DFT-r2SCAN gives the indium aluminum nitride InAlN2 (space group I-42d) (remark: signs depend on the cell's orientation) a second-order non-linear optical coefficient d14 of 1.42 pm/V. r²SCAN+rVV10 predicts that a-HfBaOxNy (Hf:Ba = 88:12, O:N = 59:41) (remark: a learned potential made the glass) has a volumetric mass density of 9.20 g cm⁻³. DFT-HSE06 gives the thallium holmium sulfide Tl3HoS3 (space group P21/m) (remark: 4f levels left out) a calculated direct gap Eg^dir of 2.33 eV. DFT-r2SCAN gives Ca3Pd4Sn4 (space group I-43m) a palladium 4d occupation number per atom of 9.4, a mean energy of the filled palladium 4d states measured from the Fermi level of -3.44 eV, a tin 5s occupation number per atom of 1.6, a mean energy of the filled tin 5s states measured from the Fermi level of -7.66 eV, a tin 5p occupation number per atom of 3.2 and a mean energy of the filled tin 5p states measured from the Fermi level of -2.63 eV.